Computed values

At the vdW-DF-cx level, MnAg4ZnAl2 (P4/mmm) shows a density of states within about 0.4 eV of the Fermi level of 0.366 states/eV per atom, a spin polarisation near the Fermi level of -22.61 % and a largest spin moment on one atom of 3.555 μB. At the N12 level, TaNb2Ru3GeSi2 (Amm2) shows a density of states within about 0.4 eV of the Fermi level of 0.711 states/eV per atom. According to PBEsol, ZrB12 (Fm-3m) (+2% isotropic strain within the (001) plane) has a density of states within about 0.4 eV of the Fermi level of 0.103 states/eV per atom, an energy relative to the unstrained cell of 9.829 meV/atom and a mean in-plane stress, positive in tension of 9.950 GPa. According to r2SCAN, Sr4NiPtCu2P4 (Imm2) ((001) plane strained biaxially by +2%, remaining dimensions unchanged) (remark: doubtful) has a density of states within about 0.4 eV of the Fermi level of 0.303 states/eV per atom. At the PBEsol level, ordered Fe3Al0.5Ga0.5Si2 (I4/mmm) (+1.5% uniaxial deformation along [001]) shows a density of states within about 0.4 eV of the Fermi level of 0.645 states/eV per atom, an energy relative to the unstrained cell of 2.123 meV/atom and a uniaxial stress, positive in tension of 4.299 GPa. According to vdW-DF2, a substitutional Ni impurity at the Co site in MnCoSn4 (C2/m) (site fraction 1/4) (remark: doubtful) has a density of states within about 0.4 eV of the Fermi level of 0.578 states/eV per atom, a spin polarisation near the Fermi level of 1.85 %, a net spin moment of the cell of 0.407 μB and a largest spin moment on one atom of 3.636 μB. According to vdW-DF-cx, AgIn8Bi2 (C2/m) (-3.6% isotropic strain within the (100) plane) has a density of states within about 0.4 eV of the Fermi level of 0.454 states/eV per atom. At the PBEsol+SOC level, FeN (I4/mmm) shows a density of states within about 0.4 eV of the Fermi level of 1.146 states/eV per atom, a largest spin moment on one atom of 1.984 μB and a largest orbital moment on one atom, in size of 0.039 μB. According to r2SCAN, Ta7Pt6 (R-3m) has a density of states within about 0.4 eV of the Fermi level of 0.659 states/eV per atom. According to r2SCAN, a substitutional Hf impurity at the Zr site in ZrTa2Si2 (P4/mbm) (site fraction 1/6) has a density of states within about 0.4 eV of the Fermi level of 0.280 states/eV per atom. According to PBEsol, Ni substituting for Pd in 1T-PdSe2 (P-3m1) (1 in 9) has a density of states within about 0.4 eV of the Fermi level of 0.408 states/eV per atom. At the HSE06 level, a substitutional Pt impurity at the Al site in TiCu2Al (Fm-3m) (site fraction 1/8) shows a density of states within about 0.4 eV of the Fermi level of 0.288 states/eV per atom. According to r2SCAN+SOC, Hf substituting for Ti in TiTa4 (R-3m) (1 in 7) has a density of states within about 0.4 eV of the Fermi level of 1.422 states/eV per atom. According to r2SCAN, VAu2 (Cmcm) (+2.4% biaxial strain in the (010) plane) has a density of states within about 0.4 eV of the Fermi level of 0.538 states/eV per atom. According to HSE06, a substitutional Sb impurity at the Nb site in NbAu2 (P6/mmm) (25% Sb substitution) has a density of states within about 0.4 eV of the Fermi level of 0.400 states/eV per atom. At the PBEsol level, ZrNi3Ge2 (P63/mmc) (fixed TiNi3Ge2 cell) shows a density of states within about 0.4 eV of the Fermi level of 0.562 states/eV per atom. According to r2SCAN, MoFeNi14 (P4/mmm) has a density of states within about 0.4 eV of the Fermi level of 1.002 states/eV per atom, a spin polarisation near the Fermi level of -56.92 % and a largest spin moment on one atom of 3.297 μB. According to rVV10, TiWAl10 (P312) (+0.5% isotropic strain within the (0001) plane) has a density of states within about 0.4 eV of the Fermi level of 0.511 states/eV per atom and a spin polarisation near the Fermi level of -1.01 %. At the AM05 level, LaFeCo2 (C2/m) shows a density of states within about 0.4 eV of the Fermi level of 1.181 states/eV per atom, a spin polarisation near the Fermi level of -31.71 % and a largest spin moment on one atom of 2.131 μB. According to r2SCAN+SOC, a nanosheet of HfZr2Se3Te3 has a density of states within about 0.4 eV of the Fermi level of 0.170 states/eV per atom. According to LDA, Nb3Cr5C4 (P4mm) (NSP calculation) has a density of states within about 0.4 eV of the Fermi level of 0.714 states/eV per atom. According to r2SCAN, V3Zn6Al2Ga (C2/m) (at 4 gigapascals) has a density of states within about 0.4 eV of the Fermi level of 0.321 states/eV per atom. According to SG4, a neutral Sb antisite on the Te site (site 2 of 3) in La2SbTe3 (P4/nmm) (24-atom simulation cell) has a density of states within about 0.4 eV of the Fermi level of 0.329 states/eV per atom. According to r2SCAN, a substitutional Ta impurity at the Hf site in ordered Hf0.5Ti0.5NiGe2 (P4mm) (site fraction 1/4) has a density of states within about 0.4 eV of the Fermi level of 0.644 states/eV per atom. According to vdW-DF-cx, NbIr3 (Pm-3m) has a density of states within about 0.4 eV of the Fermi level of 0.440 states/eV per atom. According to PBEsol, Zn6Te5O (I222) has a density of states within about 0.4 eV of the Fermi level of 0.126 states/eV per atom. At the r2SCAN level, ZnCuSnSiAs4 (I-4) shows a density of states within about 0.4 eV of the Fermi level of 0.341 states/eV per atom, a highest zone-centre vibration of the computed cell of 399.2 cm⁻¹ and an energy of mixing from Zn2SnSiAs4 and Cu2SnSiAs4 in the I-42m structure of 16.09 meV/atom. At the HSE06 level, a substitutional Ni impurity at the Cu site in Mg2IrCuO6 (R3) (site fraction 1/4) (remark: doubtful: the cells may be in different spin or electronic states, so their differences needn't come from the stated change) shows a density of states within about 0.4 eV of the Fermi level of 0.005 states/eV per atom. According to PBEsol, a neutral vacant Mo site in TiV2MoN4 (P3m1) (32-atom simulation cell) has a density of states within about 0.4 eV of the Fermi level of 0.487 states/eV per atom. According to HSE06, a substitutional Pt impurity at the Pd site (next to 6 Au, 2 Cr and 4 Pd) in CrPd3Au2 (P2/m) (site fraction 1/12) has a density of states within about 0.4 eV of the Fermi level of 0.319 states/eV per atom, a net spin moment of the cell of 0.001 μB and a largest spin moment on one atom of 3.695 μB. At the PBEsol level, Nb3Mn5Co3Al (P3m1) shows a density of states within about 0.4 eV of the Fermi level of 1.199 states/eV per atom, a shear modulus (Hill average) of 99.17 GPa, a Young's modulus (Hill average) of 263.4 GPa, an elastic constant C11 of 404.7 GPa, an elastic constant C12 of 185.1 GPa and an elastic constant C13 of 180.2 GPa. At the HSE06 level, a substitutional O impurity at the N site in Hf2InN (R-3m) (site fraction 1/7) shows a density of states within about 0.4 eV of the Fermi level of 0.316 states/eV per atom.